Computed values

When Cl6 Mg1 Rb1 Ru1 (P312) is calculated with r2SCAN+rVV10, the magnetic moment is 0.00 μB per formula unit.
We ran r²SCAN on Cd1 F4 Ni1 (I4/mcm) (remark: another spin order may be lower) and found that its net moment is 2.00 μB/formula unit.
We ran r2SCAN+rVV10 on Ba1 Hf1 N2 (P4/nmm) and found that its total spin moment per formula unit is 0.00 μB.
We ran r2SCAN+U+rVV10 on Br12 Na1 V5 (P1) and found that its total magnetic moment is 8.00 μB/formula unit.
We ran r²SCAN on In1 Pd1 Se2 (R-3m) and found that its magnetic moment is 0.00 μB per formula unit.
We ran PBEsol on Au1 La4 (C2/m) and found that its magnetic moment is 0.00 μB/formula unit.
We ran r²SCAN on As1 Cd1 Na1 (Pnma) and found that its net magnetic moment is 0.00 μB per formula unit.
We ran r2SCAN+U on TlCu3O4 (Fm-3m) and found that its total spin moment is 0.00 μB/formula unit.
When Ba4 Ca4 Sr3 (C2/m) is calculated with r²SCAN, the magnetic moment is 0.00 μB per formula unit.
We ran PBE on VNiSi (F-43m) (remark: another spin order may be lower) and found that its magnetic moment is 0.89 μB per formula unit.
We ran r²SCAN on Co3 Fe2 Th1 (P6/mmm) and found that its total magnetic moment is 9.19 μB/formula unit.
We ran HSE06+D3 on Mg1 Sb2 Sn1 (I-42d) and found that its total spin moment per formula unit is 0.00 μB.
We ran r²SCAN on YRhTiO5 (P21) and found that its magnetic moment is 0.00 μB per formula unit.
When N4 Ru1 Sc6 (I4/mmm) is calculated with r²SCAN, the net moment is 0.00 μB/formula unit.
When Li2 Mo2 N4 Zn1 (R-3m) is calculated with r²SCAN, the total magnetic moment per formula unit is 0.00 μB.
When Cu4 Mg9 Y11 (Cmmm) is calculated with r²SCAN, the magnetic moment per formula unit is 0.00 μB.